At the r²SCAN level, FeRh₂Ir₅ (I4/mmm) shows a ⟨V_Bader⟩(Fe) of 9.0 Å^3, a ⟨V_Bader⟩(Rh) of 13.0 Å^3 and a ⟨V_Bader⟩(Ir) of 15.2 Å^3.

According to r2SCAN+U shifted to the HSE06 gap, Na₄CoO₃ (Cc) has a refractive index at 589 nm for light polarized along b of 1.78, an index of refraction along c at a wavelength of 589 nm of 1.79 and a n(589 nm) for E ⊥ bc of 1.82.

At the HSE06+BSE level, Ge₂H₆O₂S (Cmcm) shows an E_b (lowest direct exciton) of 1.381 eV, an excitation energy of the lowest-lying bright excitonic state of 2.964 eV and a refractive index at λ = 589 nm from the Bethe–Salpeter equation of 1.953.

At the r2SCAN+rVV10 level, C₅H₃Ag₂N₃O₅ (P2₁/c) shows an average partial charge on silver by Bader partitioning of 0.70 e, an average partial charge on carbon by Bader partitioning of 0.80 e, an average partial charge on oxygen by Bader partitioning of -0.83 e, an average partial charge on nitrogen by Bader partitioning of -0.55 e and an average partial charge on hydrogen by Bader partitioning of 0.14 e.

At the r2SCAN+rVV10 level, ML PbI₂ on a NbS₂ electrode shows an unrelaxed work of separation W_sep of 0.209 J/m², a height of the monolayer above the substrate surface of 3.42 Å, a contact work function of 6.295 eV and a vacuum level shift on adding the 2D layer of -0.232 eV.

According to r²SCAN, Cd₂Zn₂S₃Se (Pm) (remark: without LO-TO splitting) has a highest Γ-point phonon frequency of 311 cm⁻¹.

At the r²SCAN level, a (01-11)-oriented surface of LaZr₂N₃ (P-3m1) shows a vacuum work function of 2.31 eV.

At the r²SCAN level, Ir2ZnIn2 (C2/c) shows an indium 5p occupation number per atom of 2.1 and an occupied In 5p band centre relative to E_F of -3.89 eV.